crystal	space group	system	theory	remark	result	measured
Cd4AgAl3	P4/mmm, tetragonal	-	HSE06	-	DOS within ~0.2 eV of EF 0.306 states/eV per atom	-
YHf5N6	C2/m, monoclinic	-	r2SCAN	-	cell volume per atom 12 Å^3/atom	-
Ca5ZnO6	C2/m, monoclinic	hole transport	HSE06+SOC	-	Seebeck coefficient at 900 K and a carrier concentration of 1e+18 cm⁻³ 898 μV/K; Seebeck coefficient at 900 K and a carrier concentration of 1e+19 cm⁻³ 700 μV/K; Seebeck coefficient at 900 K and a carrier concentration of 1e+20 cm⁻³ 502 μV/K; Seebeck coefficient at 900 K and a carrier concentration of 1e+21 cm⁻³ 304 μV/K	-
marcasite FeS2	Pnnm	Fe vacancy, in the growth that favours it most	r²SCAN with HSE06 band edges	further charges may be stable	formation energy with the Fermi level at midgap 1.19 eV	-
Pt2GeSi2	P2_1/m, monoclinic	-	r2SCAN	-	mean atoms-in-molecules (AIM) basin volume for Pt 22.2 Å³; mean atoms-in-molecules (AIM) basin volume for Ge 14.3 Å³; mean atoms-in-molecules (AIM) basin volume for Si 13.4 Å³	-
MgMoN2	P-6m2, hexagonal	-	r2SCAN	-	ρ 6.27 g cm⁻³; atomisation energy per atom 5.18 eV/atom	-
CaLuRh2	P4/mmm, tetragonal	-	PBEsol	-	Hill shear modulus 44.34 GPa; Young's modulus (Voigt–Reuss–Hill average) 115.6 GPa; single-crystal elastic constant C11 166.5 GPa; single-crystal elastic constant C12 69.94 GPa; single-crystal elastic constant C13 65.82 GPa; single-crystal elastic constant C33 146.6 GPa	-
Rh2FeAl	P4/mmm, tetragonal	-	r2SCAN	-	reflectivity for light of wavelength 450 nm 54 %; reflectivity for light of wavelength 550 nm 51 %; reflectivity for light of wavelength 633 nm 50 %; reflectivity for light of wavelength 650 nm 50 %	-
CaB3O5(OH)	Pna21	-	r²SCAN shifted to the HSE06 gap	-	refractive index extrapolated to infinite wavelength 1.61; optical dielectric constant 2.61; real refractive index (589 nm) 1.63; optical anisotropy Δn in the long-wavelength limit 0.032; birefringence at a wavelength of 589 nm 0.034; constringence 86	CaB3O5(OH) (phase not stated): refractive index 1.608 (at 589 nm, least principal value)
face-centered cubic platinum	-	-	v2-sregTM	-	DOS within ~0.4 eV of EF 1.541 states/eV per atom	-
Cu2GeSeTe2	Cmc2_1, orthorhombic	-	r2SCAN	-	highest Gamma-point phonon wavenumber of the calculated cell 229.3 cm^-1	-
SrSn3S4	Pm	-	r²SCAN and r²SCAN+rVV10	signs depend on the cell's orientation	ionic Pockels coefficient r33 10.8 pm/V; ionic Pockels coefficient r62 -3.71 pm/V; ionic Pockels coefficient r23 -3.98 pm/V; ionic Pockels coefficient r11 -2.24 pm/V; ionic Pockels coefficient r31 -1.90 pm/V; ionic Pockels coefficient r53 -1.79 pm/V	-
moganite (silica)	-	ε_biax = -1.5% in the (100) plane	HSE06	-	computed VBM–CBM gap 7.7 eV	unstrained SiO2 (phase not stated): band gap 8.8 eV (approximate value)
AgCd2InS4	I-42m, tetragonal	-	r²SCAN+rVV10	-	isochoric specific heat capacity (298 K) 0.320 kJ/(kg K)	-
Si(001)/TaPd3 interface	-	-	r2SCAN	-	interfacial energy γ -0.14 J/m^2	-
interstitial oxygen impurity at the interface between Al(001) and Ge(001)	-	areal density 1.55 × 10¹⁴ cm⁻²	HSE06	an idealized interface; the same calculation in r2SCAN failed its lab check	electron injection barrier at the contact 0.43 eV; Schottky barrier height for holes 0.32 eV	-
NaTl2Cl3	Cmmm	-	r²SCAN with the gap of HSE06, with independent particles	-	k_film(193 nm) 1.34; film refractive index at 193 nm 1.84	-
RaCrO4	I4_1/a, tetragonal	-	r2SCAN	-	heat of formation -2.5 eV/atom	-
stannite Cu2ZnSiTe4	I-42m, tetragonal	-	r2SCAN	-	κL along the highest-κ direction at 300 K (r2SCAN, BTE) 9.25 W/(m K); r2SCAN isotope effect P = (κ_pure − κ_nat)/κ_nat on the lattice thermal conductivity at 300 K 2.6 %	-
strontium orthogermanate	Fddd, orthorhombic	Al_Ge center	r²SCAN with HSE06 band edges	-	N_unpaired (q = +1) 0.00; N_unpaired (q = 0) 1; N_unpaired (q = -1) 0.00	-
potassium lead chloride	P2_1/c, monoclinic	-	vdW-DF3-opt2	it relaxed far from the starting structure	aggregate shear modulus 12.6 GPa; Young's modulus of a randomly oriented polycrystal 33.0 GPa; isotropic Poisson ratio ν 0.303; single-crystal elastic constant C11 47.1 GPa; single-crystal elastic constant C12 23.1 GPa; single-crystal elastic constant C13 23.1 GPa	shear modulus 14.3 GPa (G66, approximate), Young's modulus 29.9 GPa (single crystal, E1, along axis 1, approximate)
LiPbAs	P4/nmm, tetragonal	-	r2SCAN	-	average electron effective mass 0.16 m_e	-
LiPdIrF6	P-31c, trigonal	-	r2SCAN	-	cell volume per atom 12 Å^3/atom	-
RhPd5In2	Pbam, orthorhombic	-	r2SCAN	-	interband part of Im ε(ω) at a photon energy of 3 eV 11; interband part of Im ε(ω) at a photon energy of 5 eV 5.6	-
CrP3O9	C2/c	-	r²SCAN+U shifted to the HSE06 gap	-	refractive index extrapolated to infinite wavelength 1.63; optical dielectric constant 2.67; real refractive index (589 nm) 1.65; optical anisotropy Δn in the long-wavelength limit 0.031; birefringence at a wavelength of 589 nm 0.033; constringence 60	-
C16H16N2O2	P-1, triclinic	-	r²SCAN+rVV10	-	ΔE_hull 144 meV/atom; atomisation energy per atom 5.06 eV/atom; ρ 1.41 g cm⁻³	-
InBN2	P-6m2, hexagonal	-	PET-OMat-S (machine-learned potential)	doubtful: it includes the strain energy of another functional's geometry	heat of formation 1.2 eV/atom	-
GdPdHg	P-62m, hexagonal	-	r2SCAN	-	Gd local moment 7.14 Bohr magnetons	-
ZnBe2Se3	Cc	N on Se's site, site 4a at 0.13 0.26 0.87, in the growth that favours it most	r²SCAN with HSE06 band edges	-	formation energy with the Fermi level at midgap 1.33 eV	-
LaY2LuO6	P3m1, trigonal	ε_biax = -0.5% in the (0001) plane	HSE06	-	computed VBM–CBM gap 5.5 eV	-
Ca2Pd3Sn2	R3m, rhombohedral	neutral Vac_Sn center (11-fold site), pure-element reservoirs, 28-atom supercell	HSE06	doubtful: it includes the strain energy of another functional's geometry	energy of formation 1.1 eV	-
YMgCu2Ga2	P-3m1	-	r2SCAN	-	bare conduction-electron plasma energy Ep 5.71 eV; smallest eigenvalue of the unscreened plasma frequency tensor 4.79 eV; energy of the lowest-lying plasmon 13.79 eV; localized surface plasmon resonance quality factor −ε1/ε2 at 633 nm 0.53; solar absorptance of an opaque sample 36 %; visible light transmittance of a 10 nm film 38 %	-